DFT results

r2SCAN+U+rVV10 predicts that NaMnInCl6 (P42nm) has a Mn 3d orbital occupancy per atom of 5.2, a barycentre of the filled part of the Mn 3d band referenced to the valence band edge Ev of -2.54 eV, an In 5s orbital occupancy per atom of 0.8, a barycentre of the filled part of the In 5s band referenced to the valence band edge Ev of -6.62 eV, an In 5p orbital occupancy per atom of 1.4 and a Cl 3p orbital occupancy per atom of 5.6.